First-principles data

Task: estimate the HSEsol result for monoclinic Cu2CdSnTeSe3 (space group Cm).
Answer: magnetic moment 0.00 μB per formula unit

Q: What does DFT (r2SCAN) give for monoclinic Ti2S3 (space group C2/m)?
A: The magnetic moment per formula unit is 0.00 μB.

Task: estimate the DFT (r2SCAN) result for monoclinic TaMnPb2Si2 (space group C2/m) (remark: another spin order may be lower).
Answer: net moment per formula unit 3.68 μB

Task: estimate the PBE+D3 result for rock-salt CeN.
Answer: total spin moment per formula unit 0.2 μB

Task: estimate the DFT-PBE result for hexagonal RbMo3S3 (space group P6_3/m).
Answer: M_tot per f.u. 0.00 μB

Q: What does DFT-PBEsol give for cubic EuRu4Sb12 (space group Im-3)?
A: The total magnetic moment is 6.44 μB per formula unit.

Q: What does r2SCAN+SOC give for tetragonal MoCoAl5 (space group P4/mmm) (remark: another spin order may be lower)?
A: The magnetic moment per formula unit is 1.10 μB.

Q: What does r2SCAN+rVV10 give for cubic Y3MgN (space group Pm-3m)?
A: The net magnetic moment is 0.00 μB/formula unit.